DFT results

- M-fergusonite DyTaO<sub>4</sub>: r²SCAN hole Frohlich coupling 3.98, hole polaron binding 284 meV, mean longitudinal polar phonon 67 meV
- Rb<sub>2</sub>CuVSe<sub>4</sub> [#70]: r²SCAN+rVV10 shifted to the HSE06 gap calculated onset above band gap 0.27 eV, onset of direct absorption at 10 per μm 2.39 eV, direct absorption at 589 nm 0.00 per μm, efficiency of an ideal solar cell 0.5 μm thick by direct absorption 15.5 %
- TiRu<sub>3</sub>RhAl<sub>3</sub> [#38]: GGA-PBEsol density of states within about 0.2 eV of the Fermi level 0.500 states/eV per atom, shear modulus (Hill average) 116.8 GPa, Young's modulus (Hill average) 298.2 GPa, Poisson's ratio (Hill average) 0.276, longitudinal speed of sound in a polycrystal 6.753 km/s, transverse speed of sound in a polycrystal 3.754 km/s
- double perovskite Ca<sub>2</sub>AlTaO<sub>6</sub>, electrons: r²SCAN + spin-orbit coupling Seebeck coefficient at 600 K (doping 1e+18 per cm³) -713 μV/K, Seebeck coefficient at 600 K (doping 1e+19 per cm³) -516 μV/K, Seebeck coefficient at 600 K (doping 1e+20 per cm³) -322 μV/K, Seebeck coefficient at 600 K (doping 1e+21 per cm³) -151 μV/K